According to r2SCAN+U, Tl2InVF6 (P-1, triclinic) has a conventional cell volume of 178.7 Å³ and a number of atoms in the cell of 10.
At the DFT-r2SCAN level, AgSnBi (I4mm) shows a conventional cell volume of 152.7 Å³ and a number of formula units Z of 2.
According to r2SCAN+rVV10, Mg3SnP2Se2 (Pmmm, orthorhombic) has a conventional cell volume of 425.8 Å³ and a number of formula units Z of 2.
According to WC, TaRh (Pmma, orthorhombic) has a conventional cell volume (4 atoms) of 62.38 Å³.
At the r2SCAN+rVV10 level, NbTeSe (R3m, rhombohedral) shows a conventional cell volume (hexagonal axes) of 224.3 Å³ and a number of atoms in the cell of 9.
At the DFT-PBE level, MgMn6Ga3As3 (P-6m2, hexagonal) shows a conventional cell volume of 188.5 Å³, a number of formula units Z of 1 and a volume per atom of 14.50 Å³.
At the DFT-r2SCAN level, calcium magnesium nitride (P-3m1, trigonal) shows a conventional cell volume (5 atoms) of 65.38 Å³.
At the DFT-r2SCAN level, LiNbPd6 (P63/mmc) shows a conventional cell volume of 237.9 Å³, a number of formula units Z of 2 and a volume per atom of 14.87 Å³.
According to PET-OMAD-S (machine-learned potential), W6Si3C2N (P2, monoclinic) has a conventional cell volume of 153.5 Å³ and a number of atoms in the cell of 12.
According to PET-OMat-S (machine-learned potential), LiZrS2 (R3m, rhombohedral) has a conventional cell volume (hexagonal axes) of 218.4 Å³ and a number of atoms in the cell of 12.
According to DFT-PBEsol, Ni10SnSb (C2/m, monoclinic) has a conventional cell volume (24 atoms) of 281.2 Å³.
According to MACE-MPA-0 (machine-learned potential), zirconium titanate (Cmmm, orthorhombic) has a conventional cell volume (12 atoms) of 143.8 Å³.
According to DFT-r2SCAN, La2YO3 (P-3m1, trigonal) has a conventional cell volume (6 atoms) of 95.70 Å³ and a volume per atom of 15.95 Å³.
According to MACE-MPA-0 (machine-learned potential), Hf4Zr2FeAs2 (Amm2) has a conventional cell volume (18 atoms) of 339.3 Å³.
According to DFT-r2SCAN, Hf5N5SO (Cm, monoclinic) has a conventional cell volume (24 atoms) of 309.8 Å³.
At the vdW-DF3-opt1 level, AgCuO2 (P21/c) shows a conventional cell volume of 91.73 Å³ and a number of formula units Z of 2.
According to r2SCAN+rVV10, lead tungsten oxide (I4_1/amd, tetragonal) has a conventional cell volume (24 atoms) of 409.7 Å³.
According to DFT-r2SCAN, Sc4OsCl4 (C2/c, monoclinic) has a conventional cell volume (Z = 4) of 789.8 Å³.
According to SG4, Cu2SnS3 (Imm2) has a conventional cell volume (Z = 2) of 233.6 Å³ and a volume per atom of 19.46 Å³.
According to MACE-MPA-0 (machine-learned potential), Ba2CoAgN (P4/mmm, tetragonal) has a conventional cell volume of 124.5 Å³ and a number of formula units Z of 1.
According to DFT-r2SCAN, TiNb2SbTe6 (Fmm2) has a conventional cell volume (Z = 8) of 1939 Å³.
According to DFT-PBEsol, PdRuF6 (R-3, rhombohedral) has a conventional cell volume (hexagonal axes) of 304.5 Å³ and a number of atoms in the cell of 24.
At the BLYP level, LaTiO (P4/nmm) (remark: doubtful) shows a conventional cell volume (6 atoms) of 112.8 Å³ and a volume per atom of 18.80 Å³.
According to DFT (LDA), 4H-SiC (P63mc) has a conventional cell volume (Z = 4) of 81.72 Å³ and a volume per atom of 10.21 Å³.